Crystal  Space group  Functional  Remark  Result  measured
Zn2GeSiAs4  I-4  HSE06 + spin-orbit coupling  -  undoped Seebeck coefficient (a, 900 K) -237 μV/K; undoped Seebeck coefficient (c, 900 K) -193 μV/K  -
La4Ti9Si4O30  C2/m  r2SCAN+U  -  electrons per atom (filled shells, Si 3p) 0.9; band centre from the Fermi level (filled shells, Si 3p) -7.50 eV; electrons per atom (filled shells, O 2p) 5.0; band centre from the Fermi level (filled shells, O 2p) -5.48 eV  -
NaBrF6  C2/m  r2SCAN+rVV10  -  volume 13.8 Å³ per atom  -
CaZrO3  Cmcm  r2SCAN shifted to the HSE06 gap  -  refractive index at long wavelengths 1.98; electronic permittivity 3.94; refractive index at 589 nm 2.02; birefringence at long wavelengths 0.019; birefringence at 589 nm 0.022; Abbe number 37  CaZrO3 (orthorhombic perovskite, Pnma): refractive index 2.06 (at 589 nm, greatest principal value)
CsErCdTe3  Cmcm  r2SCAN+rVV10  -  hole mass (along a) 0.21 m_e; hole mass (along c) 0.99 m_e; hole mass (along b) 2.4 m_e  -
Ge8Se7S  P-1  r2SCAN+rVV10  -  energy above hull 30 meV/atom; cohesive energy 3.62 eV/atom; density 5.18 g/cm³  -
Hf2Mn3Ir  R-3m  HSEsol  not the ground state  calculated band gap 0.00 eV  -
BaFe(BO3)2  P-1  r2SCAN+U  -  mean Bader charge (Ba) 1.69 e; mean Bader charge (Fe) 2.06 e; mean Bader charge (B) 2.41 e; mean Bader charge (O) -1.43 e  -